Simulation summary

chalcopyrite As2BeSn(001) was studied in r2SCAN meta-GGA, where its surface energy equals 0.93 J/m2.